| compound | symmetry | functional | result |
|---|---|---|---|
| RhFeCaP2 | I-4m2, no. 119 | r²SCAN | volume of the unit cell (10 atoms) 150.7 Å³ |
| PbGe | F-43m | LAK | volume of the unit cell (Z = 4) 277.5 Å³ |